DFT results

tetragonal CaCu<sub>2</sub>GaS<sub>4</sub> [I-42m]
functional: r2SCAN
electric field gradient V<sub>zz</sub> at Ca: 0.34 ×10²¹ V/m²
asymmetry parameter of the electric field gradient at Ca: 0.00
absolute value of eQV_zz/h at the calcium nucleus: 0.333 MHz
frequency of the uppermost Ca NQR line: 0.071 MHz
electric field gradient V<sub>zz</sub> at Cu: 2.15 ×10²¹ V/m²
asymmetry parameter of the electric field gradient at Cu: 0.00

tetragonal V<sub>2</sub>Mn<sub>2</sub>Fe<sub>2</sub>GeSi [P-4m2]
functional: r2SCAN
R(450 nm): 68 %
R(550 nm): 65 %
R(633 nm): 64 %
R(650 nm): 63 %

B1 zinc selenide (110) surface, ZnSe-terminated, with ZnSe beneath
functional: r2SCAN
out-of-plane displacement of outer zinc atoms (positive away from the slab centre): -0.24 Å
out-of-plane displacement of outer selenium atoms (positive away from the slab centre): 0.12 Å

cubic Ag<sub>3</sub>CrO<sub>4</sub>F [P-43m]
functional: r2SCAN
remark: signs depend on the cell's orientation
41 component of the linear electro-optic tensor r: -3.23 pm/V